With HSE06 hybrid DFT, we obtain for a pair made of a nitrogen substitutional on tellurium and a nitrogen substitutional on tellurium in zinc telluride (ZnTe) (remark: shallow levels aren't counted) a lowest stable charge of -2 e. With HSE06 hybrid DFT, we obtain for Sc on Ga's site next to interstitial F in wurtzite GaN (P63mc) (remark: Sc_Ga–F_i can rearrange into a lower defect; shallow levels aren't counted) a lowest stable charge of -1 e. Calculations on a pair made of a phosphorus substitutional on germanium and a vacancy on the oxygen sublattice in quartz-type germanium dioxide with HSE06 hybrid DFT (remark: shallow levels aren't counted) yield a lowest stable charge of -1 e. Calculations on a pair made of a germanium substitutional on zirconium and a tantalum substitutional on zirconium in monoclinic zirconia (P2<sub>1</sub>/c, No. 14) with HSE06 hybrid DFT (remark: some electrons of Ge_Zr–Ta_Zr(-2) may be the host's own; shallow levels aren't counted) yield a lowest stable charge of -2 e. Calculations on a pair made of an arsenic substitutional on silicon and a phosphorus substitutional on carbon in 4H-silicon carbide with HSE06 hybrid DFT (remark: As_Si–P_C(0) can rearrange into a lower defect; shallow levels aren't counted) yield a lowest stable charge of 0 e. Calculations on a pair made of a nitrogen substitutional on oxygen and a hydrogen interstitial defect in hafnium silicate (HfSiO<sub>4</sub>) (I4<sub>1</sub>/amd, No. 141) with HSE06 hybrid DFT (remark: N_O–H_i(-2) is lower with its parts further apart; shallow levels aren't counted) yield a lowest stable charge of -2 e. With HSE06 hybrid DFT, we obtain for a pair made of a carbon substitutional on silicon and a zirconium substitutional on silicon in low quartz (silica) (remark: C_Si–Zr_Si(-2) has rearranged away from the named sites; the host may rearrange around C_Si–Zr_Si(-2); shallow levels aren't counted) a lowest stable charge of -2 e.